Computed values

| Crystal | Method | Result |
|---|---|---|
| cubic ThN (111) deposited on monoclinic As2S3 (010) | r2SCAN+rVV10 | shortest distance across 2.81 Å; interface dipole -0.13 eV |
| TaN (11-20) (P-6m2) deposited on orthorhombic ZrO2 (210) | r2SCAN+rVV10 | shortest distance across 1.96 Å; interface dipole 1.52 eV |
| tetragonal CuAlTe2 (001) deposited on cubic Si (100) | r2SCAN+rVV10 | shortest distance across 2.19 Å |
| tetragonal Ga2AsP (001) [zincblende (100)] deposited on cubic C (100) | r2SCAN+rVV10 | shortest distance across 1.90 Å |
| P63/mmc Tm(10-11) on I4/mmm Ca4Bi2O(001) | r2SCAN+rVV10 | shortest distance across 3.39 Å; interface dipole 0.78 eV |
| hexagonal Cr2AlC (10-10) deposited on tetragonal ZnGeAs2 (101) | r2SCAN+rVV10 | shortest distance across 2.09 Å; interface dipole -0.17 eV |
| cubic ScPt3 (110) deposited on cubic CaF2 (110) | r2SCAN+rVV10 | shortest distance across 2.30 Å; interface dipole 1.56 eV |
| Fm-3m Cu(111) on P-3m1 Nd2O3(0001), fit 2 | r2SCAN+rVV10 | shortest distance across 2.04 Å; interface dipole 1.02 eV |
| monoclinic CaGa4O7 (110) deposited on cubic C (100) | r2SCAN+rVV10 | shortest distance across 1.40 Å |
| W (110) (Pm-3n) deposited on cubic Lu2O3 (110) | r2SCAN+rVV10 | shortest distance across 2.00 Å; interface dipole 1.93 eV |
| cubic C (110) deposited on cubic HfO2 (110), lattice match 4 | r2SCAN+rVV10 | shortest distance across 1.37 Å |
| orthorhombic As2O5 (110) deposited on cubic C (111), lattice match 2 | r2SCAN+rVV10 | shortest distance across 1.38 Å |
| P42/mnm IrO2(110) on P42/mnm GeO2(100) | r2SCAN+rVV10 | shortest distance across 1.91 Å; interface dipole -0.757 eV |
| hexagonal Er (0001) deposited on hexagonal WS2 (0001) | r2SCAN+rVV10 | shortest distance across 2.69 Å; interface dipole -1.21 eV |
| cubic SrMnO3 (110) deposited on cubic CsH (110) | r2SCAN+rVV10 | shortest distance across 1.66 Å |
| orthorhombic ScGe2 (021) deposited on orthorhombic LaYO3 (100) | r2SCAN+rVV10 | shortest distance across 1.94 Å; interface dipole 1.07 eV |
| cubic TiRu (110) deposited on monoclinic SrBi2O4 (100), lattice match 2 | r2SCAN+rVV10 | shortest distance across 1.85 Å; interface dipole 2.46 eV |
| cubic C (100) deposited on cubic CoSb3 (110) | r2SCAN+rVV10 | shortest distance across 1.82 Å |
| cubic NbC (100) deposited on tetragonal Sr4P2O (001) | r2SCAN+rVV10 | shortest distance across 2.64 Å; interface dipole 1.13 eV |
| hexagonal YCu5 (0001) deposited on orthorhombic RuP2 (010) | r2SCAN+rVV10 | shortest distance across 2.29 Å; interface dipole -1.07 eV |
| rhombohedral Bi (0001) deposited on trigonal InSiTe3 (0001) | r2SCAN+rVV10 | shortest distance across 3.50 Å; interface dipole -0.368 eV |
| P63/mmc LaSeF(10-10) on Fd-3m ZnAl2O4(100) | r2SCAN+rVV10 | shortest distance across 1.83 Å |
| tetragonal In (110) deposited on tetragonal InGaP2 (100) [zincblende (110)] | r2SCAN+rVV10 | shortest distance across 2.57 Å; interface dipole -0.84 eV |
| orthorhombic HfSi2 (010) deposited on hexagonal AlN (11-20) | r2SCAN+rVV10 | shortest distance across 2.14 Å |